First-principles data

rigid-ion Morse (force field) run on thortveitite (scandium disilicate) finished: unit cell volume = 256.5 Å³, number of atoms in the cell = 22
DFT-PBEsol run on tetragonal Pb2ZrNbO6 (P4mm, #99) finished: unit cell volume (10 atoms) = 142.1 Å³
DFT-HSE06 run on rhombohedral Sc2SeO (R-3m, #166) finished: unit cell volume (hexagonal axes) = 182.5 Å³, number of formula units Z = 3
SevenNet-l3i5 (machine-learned potential) run on tetragonal ditantalum silicide (Ta2Si) (I4/mcm, #140) finished: unit cell volume (Z = 4) = 195.2 Å³
DFT-PBEsol run on Sr2SnTiO6 (Pmm2) finished: unit cell volume (10 atoms) = 126.4 Å³
DFT-r2SCAN run on orthorhombic BaCu2GaAl2 (Cmcm, #63) finished: unit cell volume = 454.8 Å³, number of formula units Z = 4
r²SCAN+U run on orthorhombic RbKCuF4 (Cmcm, #63) finished: unit cell volume = 451.6 Å³, number of atoms in the cell = 28
r²SCAN+rVV10 run on SnAs (Pnnm) finished: unit cell volume = 205.8 Å³, number of formula units Z = 4, volume per atom = 25.73 Å³